crystal; symmetry; method; remark; magnetic moment per formula unit [μB]
Cu2 Fe1 Ga1 O7 Rh2; R3m; r²SCAN+U+rVV10; the magnetic order is undecided; 0.00
C2 N2 S2; P2₁2₁2; r²SCAN+D4; -; 0.00
KLi2CuF8; P-1; r²SCAN; -; 0.00
Be2 Se1 Te1; P-4m2; r²SCAN+rVV10; -; 0.00
YFeO3; Pm-3m; PBE+U; another spin order may be lower; 4.89
Gd(NH3)Br3; P-1; r²SCAN+rVV10; -; 0.00
RbCdZrF7; Cmcm; r²SCAN; -; 0.00
Br1 I1 Tl2; R-3m; r²SCAN+rVV10; -; 0.00
Nb4 O15 Sr5; P-3c1; r²SCAN; -; 0.00
Ag1 F3 Rb1; Pm-3m; r²SCAN; -; 0.00
P4 Ti1 V1; Cm; r²SCAN; -; 0.00
Hf1 O8 Ti1 V2; Cm; HSE; another spin order may be lower; 2.00
Zr5RuSb3; P63/mcm; GGA-PBE; -; 0.00
Br2 Pb1; P-3m1; rev-vdW-DF2; -; 0.00
Fe2 K1 Se2; I4/mmm; HSE; other calculations of this phase find no net moment; 7.0
weberite-type Na₂Te₂O₇; -; r²SCAN; -; 0.00
Cu2Sb-type MnAlGe; -; rev-vdW-DF2; -; 1.77
Bi1 Fe1 O4; Cmmm; r²SCAN+U; -; 0.00
tetragonal CeC₂; -; rVV10; -; 0.00
Lu1 Si1 U1; P4/nmm; r²SCAN; -; 0.55
Ti4CrMnInAl; P4/mmm; r²SCAN; -; 0.18
Li5 Mn2 Ni3 O10; P-1; r²SCAN+U; -; 0.00
Co4 Cu1 Fe1 Pt6; Pmm2; r²SCAN+rVV10; another spin order may be lower; 13.64
Fe2 Mg1 Ni1 Sc4; R3m; r²SCAN; the magnetic order is undecided; 2.84
Li2MgPH; P4/mbm; r²SCAN+rVV10; -; 0.00
C1 Ga6 Sn1 Ta2; R-3m; GGA-PBEsol; -; 0.00
PrMnGe; P4/nmm; HSE; other calculations of this phase find no net moment; 6.70
Ge2 Ru2 Sc1; I4/mmm; r²SCAN; -; 0.00
Co2 Fe2 Ni1; I4mm; DFT-LDA; "doubtful; another spin order may be lower"; 2.42
Br1 Cr1 I2; Ama2; r²SCAN+rVV10; not the ground state; 3.0
Cu1 In4 Ni23 Ta2 Te4; Amm2; r²SCAN; -; 0.00
As2 Ba1 Ni1 Ru1; P4/nmm; r²SCAN+rVV10; -; 0.00